DFT results

At the GGA-PBEsol level, BaSrLa2Ni2O8 in Amm2 (remark: doubtful: the cell and its end members may not have kept one structure) shows an E$_{mix}$ (ref. SrLaNiO$_4$ and BaLaNiO$_4$, both Cmcm) of 3.565 meV atom⁻¹.